Computed values

Within DFT (r2SCAN), Ag2CuPS4 (I-4) is found to have a unit cell volume (Z = 2) of 318.8 Å³.
Within DFT-PBEsol, CoRuNb2 (P4/mmm, no. 123) is found to have a volume of the conventional unit cell of 58.37 Å³ and a number of atoms in the cell of 4.
Pb2MnTcO6 (P63mc) was studied in r²SCAN+rVV10, where its volume of the conventional unit cell equals 255.2 Å³ and its number of formula units Z equals 2.
InCdLiO3 (C2/c, no. 15) was studied in DFT (r2SCAN), where its conventional cell volume (24 atoms) equals 279.4 Å³ and its volume per atom equals 11.64 Å³.
Within SevenNet-l3i5 (machine-learned potential), Hg2SSe (P3m1, no. 156) is found to have a volume of the unit cell of 231.9 Å³ and a number of formula units Z of 2.
tin(II) selenide (Ama2, no. 40) was studied in r²SCAN+rVV10, where its volume of the conventional unit cell equals 215.6 Å³ and its number of formula units Z equals 4.
Within PET-OMat-S (machine-learned potential), SnCsClBr2 (P4/mmm, no. 123) is found to have a unit cell volume (5 atoms) of 196.6 Å³.
Y2GaInN4 (P-42m, no. 111) was studied in SevenNet-0+D3(BJ) (machine-learned potential), where its conventional cell volume equals 127.5 Å³, its number of atoms in the cell equals 8 and its volume per atom equals 15.94 Å³.
NbTiSb (I4mm, no. 107) was studied in DFT (r2SCAN), where its conventional cell volume equals 111.5 Å³ and its number of atoms in the cell equals 6.
lithium fluoroborate (I-4, no. 82) was studied in DFT (r2SCAN), where its conventional cell volume equals 177.8 Å³ and its number of formula units Z equals 2.
Within DFT-PBEsol, Mg6S5Te (C222, no. 21) is found to have a volume of the unit cell (Z = 2) of 578.3 Å³.
Within DFT-PBEsol, Pb4SnS3Se2 (Imm2) is found to have a volume of the conventional unit cell of 528.0 Å³ and a number of formula units Z of 2.
Hf4N3 (R3m, no. 160) was studied in DFT (r2SCAN), where its unit cell volume (hexagonal axes, Z = 3) equals 278.0 Å³.
Within r²SCAN+rVV10, C10H16F6N10O2Si (P-1) is found to have a cell volume of 400.1 Å³, a number of atoms in the cell of 45 and a volume per atom of 8.890 Å³.
NbSrS3 (Pm-3m, no. 221) was studied in LDA+SOC, where its volume of the conventional unit cell equals 109.0 Å³, its number of atoms in the cell equals 5 and its volume per atom equals 21.81 Å³.
IrC (Pnma, no. 62) was studied in PET-OMAD-S (machine-learned potential) (remark: doubtful: it relaxed to a cell whose proportions differ from the given one's by over 8%), where its unit-cell volume (8 atoms) equals 92.09 Å³.
Mn6SiGeC2 (I-42m, no. 121) was studied in DFT-PBEsol (remark: doubtful), where its unit cell volume equals 207.8 Å³, its number of formula units Z equals 2 and its volume per atom equals 10.39 Å³.
Within DFT (r2SCAN), Mg4TiN4 (P-1) is found to have a unit cell volume (18 atoms) of 213.7 Å³.
ZnLaSbO (P4/nmm, no. 129) was studied in SCAN, where its volume of the unit cell (8 atoms) equals 169.0 Å³ and its volume per atom equals 21.13 Å³.
Within DFT (LDA), ordered Zn0.8Hg0.2S (I-4m2, no. 119) is found to have a unit cell volume of 400.4 Å³ and a number of atoms in the cell of 20.
Within DFT-PBEsol, Al5Nb3 (Cmmm, no. 65) is found to have a conventional cell volume of 257.3 Å³ and a number of atoms in the cell of 16.
Within OFR2, Ti2W3Ta2 (R-3m, no. 166) is found to have a cell volume V (hexagonal axes) of 342.4 Å³ and a number of atoms in the cell of 21.
ordered Mg0.5Zn0.5Te (P-4m2, no. 115) was studied in DFT-PBE, where its volume of the unit cell (4 atoms) equals 129.9 Å³.
HgAlSF (P3m1) was studied in r²SCAN+D3(BJ), where its unit cell volume equals 92.75 Å³, its number of formula units Z equals 1 and its volume per atom equals 23.19 Å³.